At the r2SCAN+U level, ZnFe3O6 [R3] shows an enthalpy of formation of -1.55 eV atom⁻¹.

At the PW91 level, ZrRu6Ge3Si3 [P-6m2] (remark: doubtful: it includes the strain energy of another functional's geometry) shows an enthalpy of formation of -0.21 eV atom⁻¹.

At the r2SCAN+rVV10 level, monoclinic C2H4O2SeS [Pc] shows an enthalpy of formation of -0.32 eV atom⁻¹.

At the r2SCAN level, AgBe71 [P-62m] shows an enthalpy of formation of 0.02 eV atom⁻¹.

According to r2SCAN+rVV10, Ba6N3HBr2 [P-3m1] has an enthalpy of formation of -1.23 eV atom⁻¹.

According to PBEsol, tetragonal RaSrSb [I4/mmm] has an enthalpy of formation of -0.85 eV atom⁻¹.

At the r2SCAN level, U5ON3 [P3m1] shows an enthalpy of formation of -1.54 eV atom⁻¹.

At the r2SCAN level, Zr2TcIr [Fm-3m] shows an enthalpy of formation of -0.79 eV atom⁻¹.

According to r2SCAN, YBiTe [P4/nmm] has an enthalpy of formation of -1.18 eV atom⁻¹.

At the HSE06 level, monoclinic Li2ZnB2O5 [P21] shows an enthalpy of formation of -2.27 eV atom⁻¹.

At the r2SCAN+rVV10 level, hexagonal Cu3P [P63/mmc] shows an enthalpy of formation of -0.01 eV atom⁻¹. Experimentally, Cu3P (P63cm) has a formation enthalpy of -151.5 kJ/mol (298 K).

According to vdW-DF-cx, tetragonal ZrO2 [P42/nmc] (remark: doubtful: it includes the strain energy of another functional's geometry) has an enthalpy of formation of -3.62 eV atom⁻¹. When ZrO2 (monoclinic, P21/c) is measured, the formation enthalpy is -1094.8 kJ/mol (298 K).

At the r2SCAN level, monoclinic K3Nb5O10 [C2] shows an enthalpy of formation of -2.57 eV atom⁻¹.

At the r2SCAN+rVV10 level, trigonal Ag2BaS2 [P-3m1] shows an enthalpy of formation of -1.05 eV atom⁻¹.

At the r2SCAN+rVV10 level, tetragonal PbTe2F10 [P-4m2] shows an enthalpy of formation of -2.34 eV atom⁻¹.

According to PET-OMat-S (machine-learned potential), TaRe2 [P-3m1] has an enthalpy of formation of -0.06 eV atom⁻¹.

At the r2SCAN+rVV10 level, hexagonal RbLuMg3Se5 [P63mc] shows an enthalpy of formation of -1.64 eV atom⁻¹.

At the r2SCAN level, trigonal CdAs2O6 [P-31m] (remark: doubtful: it includes the strain energy of another functional's geometry) shows an enthalpy of formation of -1.45 eV atom⁻¹.

According to r2SCAN, AgGaTeSe [Pmm2] has an enthalpy of formation of -0.39 eV atom⁻¹.

At the PBEsol level, trigonal RuIr3B [P3m1] shows an enthalpy of formation of -0.10 eV atom⁻¹.

At the r2SCAN level, wolframite-type MgWO4 [P2/c] shows an enthalpy of formation of -2.65 eV atom⁻¹. Measurements on it find a formation enthalpy of -1515.1 kJ/mol (298 K).

According to r2SCAN+rVV10, Cs2SnP2 [Ibam] has an enthalpy of formation of -0.53 eV atom⁻¹.

According to PBE, triclinic Cu2Mn5O12 [P-1] has an enthalpy of formation of -1.41 eV atom⁻¹.

At the vdW-DF level, Ga2AlP2As [Cm] shows an enthalpy of formation of -0.52 eV atom⁻¹.

At the PBEsol level, cubic YC6 [Pm-3m] shows an enthalpy of formation of 2.00 eV atom⁻¹.

According to r2SCAN, cubic CaO2 [Pa-3] has an enthalpy of formation of -2.09 eV atom⁻¹. Experimentally, CaO2 (I4/mmm) has a formation enthalpy of -659.4 kJ/mol (298 K).

According to r2SCAN, B2 LuMg [Pm-3m] has an enthalpy of formation of -0.04 eV atom⁻¹.

According to r2SCAN, TaVO4 [C2/m] has an enthalpy of formation of -2.90 eV atom⁻¹.

According to AM05, monoclinic Mn3Co2Ni7 [P2/m] (remark: doubtful: it includes the strain energy of another functional's geometry) has an enthalpy of formation of -0.03 eV atom⁻¹.

According to r2SCANh, rhombohedral KLi2As [R-3m] has an enthalpy of formation of -0.73 eV atom⁻¹.

According to r2SCAN, PbCdF4 [R-3m] has an enthalpy of formation of -2.50 eV atom⁻¹.

At the r2SCAN level, ilmenite-type MgSnO3 shows an enthalpy of formation of -2.31 eV atom⁻¹.